## AcMgSnH in #156
r²SCAN+rVV10 results
unit cell volume (Z = 1): 91.04 Å³

## RuInSn₂ in #63
DFT (r2SCAN) results
unit cell volume: 336.0 Å³
number of atoms in the cell: 16
volume per atom: 21.00 Å³

## Ti5Al in Cmmm
SevenNet-l3i5 (machine-learned potential) results
unit cell volume (Z = 2): 204.6 Å³

## Zr₂SnS₅Se in #156
HSE06+D3(BJ) results
unit cell volume: 196.6 Å³
number of formula units Z: 1

## CFN in Imm2
rVV10 results
remark: doubtful: two programs disagree under rVV10
unit cell volume (Z = 2): 94.91 Å³

## YRh₄Ge₂ in #62
DFT (r2SCAN) results
unit cell volume: 435.1 Å³
number of formula units Z: 4

## RuNb₃C₂N₂ in #156
GAM results
unit cell volume (Z = 1): 87.61 Å³

## CsRb₂Br₃F₆ in #12
DFT (r2SCAN) results
unit cell volume: 680.3 Å³
number of formula units Z: 2

## Ta₄S in #129
r²SCAN+D4 results
unit cell volume: 175.5 Å³
number of formula units Z: 2

## MoCl₃ in #167
MACE-MPA-0 (machine-learned potential) results
unit cell volume (hexagonal axes): 563.4 Å³
number of formula units Z: 6

## Li₂Mo₃Te₇I₆ in #143
r²SCAN+D4 results
unit cell volume (Z = 1): 666.4 Å³

## Ba₃WO₆ in #12
PBE0 results
unit cell volume (Z = 2): 337.2 Å³

## TaOS in #31
DFT-PBEsol results
unit cell volume: 91.61 Å³
number of formula units Z: 2

## NbW in #129
DFT (r2SCAN) results
unit cell volume: 134.8 Å³
number of formula units Z: 4

## Tl₂LiAgBr₂Cl₂ in #25
DFT (r2SCAN) results
unit cell volume (8 atoms): 226.6 Å³

## Mg₂PtAu in #225
r²SCAN+rVV10 results
unit cell volume: 259.8 Å³
number of formula units Z: 4

## ZnCoS₂ in #115
r²SCAN+rVV10 results
unit cell volume (Z = 2): 148.4 Å³

## La₂Ir₃PtP₄ in #115
DFT (r2SCAN) results
unit cell volume (Z = 1): 172.9 Å³
volume per atom: 17.29 Å³

## β-HgS
SevenNet-0 (machine-learned potential) results
unit cell volume (8 atoms): 217.1 Å³

## FePt₆Zn in #123
DFT-PBEsol results
unit cell volume (8 atoms): 115.3 Å³

## KRb3H4 in Pm-3m
DFT-PBEsol results
unit cell volume: 200.9 Å³
number of formula units Z: 1

## Na₂DyCl₅ in #14
r²SCAN+rVV10 results
unit cell volume: 855.4 Å³
number of atoms in the cell: 32

## YPtAu2 in I4/mmm
DFT (r2SCAN) results
unit cell volume (Z = 2): 150.4 Å³
volume per atom: 18.79 Å³

## Ba14CoHf12TaO42 in P3m1
r²SCAN+rVV10 results
unit cell volume (Z = 1): 1009 Å³

## Cs2MnAuS4 in Amm2
r²SCAN+rVV10 results
unit cell volume: 585.4 Å³
number of formula units Z: 2
volume per atom: 36.59 Å³

## BaPt2As in I-42d
DFT-PBEsol results
unit cell volume: 432.7 Å³
number of atoms in the cell: 16

## As₂TeSeBr₂ in #6
HSE06+D3 results
unit cell volume: 171.3 Å³
number of formula units Z: 1

## Ti₂ReS₃Se₃ in #8
rVV10 results
unit cell volume: 368.0 Å³
number of atoms in the cell: 18

## CuB₉N₉I in #143
r²SCAN+rVV10 results
unit cell volume: 220.4 Å³
number of formula units Z: 1

## Y₂Al₃BN₆ in #8
PET-OMat-S+D3(BJ) (machine-learned potential) results
unit cell volume (24 atoms): 289.5 Å³

## chalcopyrite CdGeP₂ in #122
DFT (r2SCAN) results
unit cell volume: 359.2 Å³
number of atoms in the cell: 16

## VMo₅Si₂ in #115
DFT (r2SCAN) results
unit cell volume: 114.1 Å³
number of atoms in the cell: 8